According to r²SCAN+rVV10, AsBiCa2In in P2_1/m has a mean Bader charge (Ca) of 1.40 e, a mean Bader charge (In) of -0.05 e, a mean Bader charge (Bi) of -0.95 e and a mean Bader charge (As) of -1.79 e. According to r²SCAN, orthorhombic Na$_2$HoWO$_4$(PO$_4$) in Ibca, #73 has a mean Bader charge (Na) of 0.91 e, a mean Bader charge (Ho) of 2.29 e, a mean Bader charge (W) of 2.94 e, a mean Bader charge (P) of 3.88 e and a mean Bader charge (O) of -1.37 e. At the r²SCAN level, orthorhombic GdFe$_2$AsN in Cmcm, #63 shows a mean Bader charge (Gd) of 1.75 e, a mean Bader charge (Fe) of 0.50 e, a mean Bader charge (As) of -1.10 e and a mean Bader charge (N) of -1.66 e. At the r²SCAN level, Co5Ni3 in Cmmm shows a mean Bader charge (Co) of 0.10 e and a mean Bader charge (Ni) of -0.17 e. According to r²SCAN, tetragonal intermetallic Co$_2$Ni$_3$ in I4/mmm, #139 has a mean Bader charge (Co) of 0.15 e and a mean Bader charge (Ni) of -0.10 e. At the r²SCAN level, hexagonal lanthanum cobalt silicide (La$_2$Co$_{12}$Si$_7$) in P$\bar{6}$, #174 shows a mean Bader charge (La) of 1.45 e, a mean Bader charge (Co) of -0.33 e and a mean Bader charge (Si) of 0.16 e. According to r²SCAN, NiPd5Al2 in Pbam has a mean Bader charge (Ni) of 0.19 e, a mean Bader charge (Pd) of -0.77 e and a mean Bader charge (Al) of 1.84 e. According to r²SCAN+U+rVV10, orthorhombic chromium oxide (Cr$_2$O$_5$) in Pmmn, #59 has a mean Bader charge (Cr) of 2.15 e and a mean Bader charge (O) of -0.86 e. According to r²SCAN, Zr2CoRu in Fm-3m has a mean Bader charge (Zr) of 1.46 e, a mean Bader charge (Co) of -0.96 e and a mean Bader charge (Ru) of -1.96 e. At the r²SCAN+rVV10 level, orthorhombic C$_{10}$H$_{14}$O in Cmc2$_1$, #36 shows a mean Bader charge (C) of 0.11 e, a mean Bader charge (H) of 0.01 e and a mean Bader charge (O) of -1.21 e. At the r²SCAN level, monoclinic intermetallic ZrPdAu$_4$ in C2/m, #12 shows a mean Bader charge (Zr) of 1.85 e, a mean Bader charge (Pd) of -0.18 e and a mean Bader charge (Au) of -0.42 e. At the r²SCAN+rVV10 level, AgBr4K2Rb in Cmcm shows a mean Bader charge (Rb) of 0.86 e, a mean Bader charge (K) of 0.83 e, a mean Bader charge (Ag) of 0.43 e and a mean Bader charge (Br) of -0.74 e. According to r²SCAN, tetragonal copper sulfide (Cu$_5$S$_4$) in I$\bar{4}$2m, #121 has a mean Bader charge (Cu) of 0.60 e and a mean Bader charge (S) of -0.75 e. At the r²SCAN+rVV10 level, monoclinic barium magnesium bromide (Ba$_2$MgBr$_6$) in P2$_1$/c, #14 shows a mean Bader charge (Ba) of 1.58 e, a mean Bader charge (Mg) of 1.71 e and a mean Bader charge (Br) of -0.81 e. According to r²SCAN+rVV10, monoclinic barium hafnium zinc arsenide (BaHfZnAs$_3$) in P2$_1$/m, #11 has a mean Bader charge (Ba) of 1.36 e, a mean Bader charge (Hf) of 1.82 e, a mean Bader charge (Zn) of 0.41 e and a mean Bader charge (As) of -1.19 e. According to r²SCAN+rVV10, triclinic potassium gallium tin sulfide (KGaSnS$_4$) in P$\bar{1}$, #2 has a mean Bader charge (K) of 0.86 e, a mean Bader charge (Ga) of 1.30 e, a mean Bader charge (Sn) of 1.59 e and a mean Bader charge (S) of -0.94 e. At the r²SCAN+rVV10 level, tetragonal magnesium zinc tin arsenide (MgZnSn$_2$As$_4$) in I$\bar{4}$, #82 shows a mean Bader charge (Mg) of 1.59 e, a mean Bader charge (Zn) of 0.59 e, a mean Bader charge (Sn) of 0.83 e and a mean Bader charge (As) of -0.96 e. According to r²SCAN, WCo7 in P-6m2 has a mean Bader charge (W) of 0.65 e and a mean Bader charge (Co) of -0.09 e. At the r²SCAN+U+rVV10 level, orthorhombic Tl$_2$CuBrCl$_3$ in Cmmm, #65 shows a mean Bader charge (Tl) of 0.75 e, a mean Bader charge (Cu) of 0.98 e, a mean Bader charge (Br) of -0.60 e and a mean Bader charge (Cl) of -0.62 e. At the r²SCAN+rVV10 level, rhombohedral Y$_8$Si$_3$Te$_3$Se in R$\bar{3}$m, #166 shows a mean Bader charge (Y) of 1.59 e, a mean Bader charge (Si) of -2.25 e, a mean Bader charge (Te) of -1.48 e and a mean Bader charge (Se) of -1.52 e. At the r²SCAN level, tetragonal strontium magnesium gallium silicide (SrMg$_2$GaSi) in I4mm, #107 shows a mean Bader charge (Sr) of 1.36 e, a mean Bader charge (Mg) of 1.43 e, a mean Bader charge (Ga) of -2.00 e and a mean Bader charge (Si) of -2.23 e. At the r²SCAN level, monoclinic nickel indium selenide (NiInSe$_2$) in Cc, #9 shows a mean Bader charge (Ni) of 0.43 e, a mean Bader charge (In) of 1.04 e and a mean Bader charge (Se) of -0.73 e. At the r²SCAN level, tetragonal barium palladium indium silicide (BaPdIn$_2$Si) in I4mm, #107 shows a mean Bader charge (Ba) of 1.25 e, a mean Bader charge (Pd) of -0.95 e, a mean Bader charge (In) of 0.17 e and a mean Bader charge (Si) of -0.64 e. According to r²SCAN, cubic intermetallic HfCo$_4$Ir in F$\bar{4}$3m, #216 has a mean Bader charge (Hf) of 1.71 e, a mean Bader charge (Co) of -0.15 e and a mean Bader charge (Ir) of -1.12 e.